| formula | space group | system | method | remark | result |
|---|---|---|---|---|---|
| BaBi2HfO6 | R3 | +0.75% shear strain between [0001] and [1-100] | HSE06 | - | theoretical band gap E_g 4.08 eV |
| Al₃RhY₂LaSi₂ | No. 38 | - | r²SCAN | - | electric field gradient (EFG) V_zz at lanthanum nuclei -3.24 ×10²¹ V/m²; La quadrupolar asymmetry parameter η_Q 0.61; modulus of the lanthanum nuclear quadrupole coupling e²Qq/h 16.1 MHz; La NQR frequency ν_NQR (highest line) 3.32 MHz; electric field gradient (EFG) V_zz at yttrium nuclei 2.38 ×10²¹ V/m²; Y quadrupolar asymmetry parameter η_Q 0.17 |
| double perovskite barium indium tantalate | - | holes | r2SCAN with spin–orbit coupling | - | thermopower S with 1e+18 carriers/cm³ at 600 K 827 μV K⁻¹; thermopower S with 1e+19 carriers/cm³ at 600 K 628 μV K⁻¹; thermopower S with 1e+20 carriers/cm³ at 600 K 430 μV K⁻¹; thermopower S with 1e+21 carriers/cm³ at 600 K 235 μV K⁻¹ |
| ZnGa₂Se₄ (zinc gallium selenide) | No. 111 | selenium on the gallium site (SeGa) | r2SCAN with HSE06 band edges | - | no. of unpaired electrons for defect charge +1 0.00; no. of unpaired electrons for defect charge 0 1; no. of unpaired electrons for defect charge -1 0.00 |
| In₂SiO₅ | No. 58 | - | HSE06 | - | magnetization M 0.00 μB/atom |
| Be₂AuPt₃ | No. 123 | - | r²SCAN | - | bulk resistivity times mean free path along the axis where the product is largest 14.6 ×10⁻¹⁶ Ω m² |
| Ba₅As₂ | No. 15 | - | r2SCAN+rVV10 | - | logarithmic volume derivative of the magnetic moment 0.21; bulk modulus (K) 19.2 GPa |
| PtSrH₄ | No. 71 | strained +1.12% in shear between [001] and [100] | r2SCAN-L | - | orientationally averaged effective hole mass (harmonic average) 0.512 m_e; E_strain 0.094 meV atom⁻¹; shear component of the stress tensor 0.135 GPa |
| NbNi₂BO₆ (100) surface | No. 62 | - | r²SCAN | - | γ_surf 1.20 J m-2 |
| SnBaLi₂Se₄ | No. 121 | - | r2SCAN+rVV10 | - | m_h (∥ ab) 0.64 m_e; c-axis hole effective mass 1.6 m_e |
| FeLa₂C | No. 71 | - | r2SCAN+rVV10 | - | elastic stiffness C44 8.5 GPa; elastic stiffness C55 8.9 GPa; elastic stiffness C66 19.7 GPa |
| Al₂GaP₂As | No. 119 | - | r²SCAN | - | lattice parameter along the a axis 3.916 Å; unit-cell parameter c 16.60 Å |
| Al₄PtRu₂ | No. 166 | - | r²SCAN | - | ρ 8.094 g/cm^3; mean distance to the closest neighbouring atom 2.510 Å; lattice parameter along the a axis 4.230 Å; unit-cell parameter c 20.06 Å; mean distance d_avg of the 14 nearest atoms from the Pt site 2.763 Å |
| melt-quenched amorphous Se-Sb-In (33 at.% Sb and 11 at.% In, balance Se) | - | - | r2SCAN+rVV10 | a learned potential made the glass | mass density 5.399 g/cm^3; elastic modulus 24.383 GPa; average coordination number Z 2.943; average bond length 2.693 Å; energy of formation ΔE_f -0.270 eV/atom |
| AgCu₂ScY₂O₆ | No. 5 | - | PBEsol | - | theoretical band gap E_g 2.50 eV |
| PrNi4Cd | F-43m | (100) surface, ending in half a plane of Pr over 2 Ni | r²SCAN | - | scalar surface stress ½ Tr f (positive if tensile) 2.5 N/m |
| ScCuCaTe₃ | No. 62 | - | r2SCAN with spin–orbit coupling | - | valence-band spin splitting 0.00 meV; valence-band spin-splitting strength α_v 0.00 eV Å; spin splitting of the conduction band 0.00 meV; spin-splitting coefficient α for conduction electrons 0.00 eV Å |
| Fm3̄m magnesium sulfide (100) on Pna2₁ magnesium silicon nitride (010) | - | - | r2SCAN+rVV10 | - | work of interfacial separation 1.97 J m-2; shortest film–substrate distance 2.05 Å; interfacial dipole -0.344 eV |
| Cu₂LaCa | No. 225 | - | r²SCAN | - | L* (CIELAB colour) 73; color coordinate a* -13; color parameter b* -3; CIELAB chroma C* 14 |
| MoAg₂CsCl₈ | No. 2 | - | r2SCAN+U+rVV10 | - | orbital-resolved DOS at E_F for Ag 4d (eV⁻¹ per Ag atom) 0.51; orbital-resolved DOS at E_F for Mo 4d (eV⁻¹ per Mo atom) 0.098; orbital-resolved DOS at E_F for Cl 3p (eV⁻¹ per Cl atom) 0.19 |
| Ni₂NdGe₂ | No. 139 | - | r²SCAN | - | phonon cutoff frequency 250 1/cm; average phonon frequency 157 1/cm; Θ_D from the first moment of the phonon DOS 301 K; maximum phonon gap 0 1/cm; zero-point energy 29.2 meV atom⁻¹; specific heat capacity at constant volume c_V (T = 298 K) 0.290 J/g·K |
| PtCo | No. 12 | - | r²SCAN | - | electric field gradient (EFG) V_zz at cobalt nuclei 1.65 ×10²¹ V/m²; Co quadrupolar asymmetry parameter η_Q 0.92; modulus of the cobalt nuclear quadrupole coupling e²Qq/h 16.7 MHz; Co NQR frequency ν_NQR (highest line) 3.26 MHz |
| melt-quenched amorphous zirconium yttrium oxide (Zr₀.₈₁Y₀.₁₉O₁.₉₀₅) | - | - | r2SCAN+rVV10 | a learned potential made the glass | mass density 5.43 g/cm^3 |
| Sn₁₂YCa₃ | No. 123 | - | r²SCAN | - | DOS at the Fermi level (SOC included) 0.38 per eV per atom |